KBiGeS3 in P2_1/m was studied in DFT-HSE06, where its calculated minimum direct band gap equals 1.78 eV, its calculated band gap including spin-orbit coupling equals 1.26 eV and its calculated Eg^dir (with SOC) equals 1.51 eV. Within r2SCAN+rVV10, La2YFeBi in P4/mmm is found to have an absorption cross section per unit volume of a small sphere in water from 400 to 700 nm of 12 μm²/μm³ and an absorption cross section per unit volume of a small sphere in water from 700 to 1350 nm of 6.1 μm²/μm³. ZrMo2Al4 in I4/mmm was studied in DFT-r2SCAN, where its elastic stiffness C11 equals 284 GPa, its elastic stiffness C12 equals 114 GPa, its elastic stiffness C13 equals 69.4 GPa, its elastic stiffness C33 equals 345 GPa, its elastic stiffness C44 equals 61.5 GPa and its elastic stiffness C66 equals 132 GPa. Within DFT-r2SCAN, Sc3BiAsO in P2_1/m is found to have an average QTAIM charge of Sc of 1.68 e, an average QTAIM charge of Bi of -1.72 e, an average QTAIM charge of As of -1.92 e and an average QTAIM charge of O of -1.40 e. The (301) surface of ZrW4O12 in I4/mmm (ending in O over half a plane of W and 2 O) was studied in DFT-r2SCAN, where its electron work function equals 4.0 eV. Within DFT-PBEsol, ordered TiPtGe0.5Si0.5 in R3m is found to have an E_f of -0.9 eV atom⁻¹. Ba incorporated on the Rb sublattice in Rb2ZnH4 in Pnma (equilibrated with the material's decomposition phases, lattice site 4c (0.02, 0.25, 0.18)) was studied in r2SCAN with HSE06 band edges (remark: further charges may be stable), where its defect formation energy ΔHD,q (q = +1, EF = EV) equals -1.99 eV. Within DFT-HSE06, NbPO2N2 in I4_1md is found to have a calculated bandgap of 2.3 eV. Within DFT-HSE06, C on N's site next to Si on B's site in BN in F-43m is found to have an association energy (Fermi energy at the valence band edge, energy cost of separating the pair) of -0.24 eV, an association energy (Fermi energy at mid-gap, energy cost of separating the pair) of 1.04 eV, an association energy (Fermi energy at the conduction band edge, energy cost of separating the pair) of 0.92 eV and an association energy (neutral pair from neutral constituents, energy cost of separating the pair) of 5.80 eV. Ta2Hf3VC3 in P3m1 was studied in PET-OMAD-S (machine-learned potential), where its E_f equals -0.6 eV atom⁻¹. Within DFT-HSE06, Mn2AgSnSe4 in I-42m is found to have a calculated bandgap of 0.0 eV. Sr5Au2Zn in I4/mcm was studied in DFT-r2SCAN, where its K0 equals 27 GPa. L21 Mn2TiSi (double counting: fixed, bands: r2scan, kelvin: 600) was studied in r2SCAN+DMFT at 600 K with a fixed double counting, paramagnetic, where its DMFT gap in the paramagnetic phase equals 0.0 eV, its maximum persistent local magnetic moment along one axis in the paramagnetic state (DMFT) equals 0.68 μ_B and its largest equal-time local moment along one axis in DMFT equals 1.96 μ_B. Within DFT-r2SCAN, FePd6Cu2 in Fmmm is found to have a total magnetic moment per atom of 0.5 μ_B/atom. GeTa2O6 in Cc was studied in DFT-r2SCAN, where its highest longitudinal piezoelectric constant e equals 1.55 C m⁻², its piezoelectric coefficient d33 maximized over crystal orientation equals 7.2 pC/N, its maximum shear piezoelectric charge constant equals 8.7 pC/N, its hydrostatic d coefficient magnitude equals 6.2 pC/N, its highest longitudinal piezoelectric coefficient g equals 18.4 mV m/N and its maximum thickness-mode electromechanical coupling coefficient k_t² equals 2.7 %. The vanadium self-interstitial in β-silver metavanadate in Cm (reservoirs: phases into which the host would decompose) was studied in r2SCAN with HSE06 band edges, where its defect formation energy ΔHD,q (q = +3, EF = EV) equals -0.11 eV, its defect formation energy ΔHD,q (q = +1, EF = EV) equals 2.58 eV and its defect formation energy ΔHD,q (q = 0, EF = EV) equals 4.60 eV. Within DFT (LDA), Rh2NiSb in I4/mmm is found to have a DOS within ~0.2 eV of EF of 1.263 states/eV per atom, a mean magnitude of the group velocity on the Fermi surface of 2.447 10⁵ m/s and a highest spin moment of any atom of 0.000 μ_B. Ni7Ag in Fm-3m was studied in DFT-PBEsol, where its E_f equals 0.1 eV atom⁻¹. Within DFT-r2SCAN, LuCu4Be in R3m is found to have a G of 58 GPa and a modulus of elasticity of 152 GPa. Within r2SCAN+rVV10 shifted to the HSE06 gap, Cs4Rb3NaBr8 in R-3m is found to have a direct-transition absorption onset at α = 1 × 10⁴ cm⁻¹ of 5.39 eV, a calculated onset energy in excess of the band gap Eg of 0.03 eV, a direct-transition absorption onset at α = 10 × 10⁴ cm⁻¹ of 6.19 eV, a direct contribution to the absorption coefficient at 589 nm of 0.00 per μm and a maximum theoretical PV efficiency for a 0.5-micrometer-thick absorber (direct absorption only) of 0.0 %. Within DFT-PBEsol, ordered Sc0.2Al0.8N in I-4m2 is found to have a K0 of 187 GPa. Electrons in Mg3CdTe4 in P-43m was studied in HSE06 + SOC, where its thermopower at 600 K for a doping level of 1e+18 cm⁻³ equals -366 μV K⁻¹, its thermopower at 600 K for a doping level of 1e+19 cm⁻³ equals -182 μV K⁻¹ and its thermopower at 600 K for a doping level of 1e+20 cm⁻³ equals -77 μV K⁻¹. Within DFT-r2SCAN, YTaIr2Sb2 in Pmn21 is found to have an elastic stiffness C11 of 249 GPa, an elastic stiffness C12 of 95.8 GPa, an elastic stiffness C13 of 104 GPa, an elastic stiffness C22 of 220 GPa, an elastic stiffness C23 of 94.0 GPa and an elastic stiffness C33 of 241 GPa. double perovskite Eu2HoTaO6 (absolute temperature 600 K) was studied in DFT-r2SCAN, where its frequency below which phonons contribute 50% of κL in 100 nm grains equals 60 cm-1 and its frequency below which phonons contribute 90% of κL in 100 nm grains equals 255 cm-1.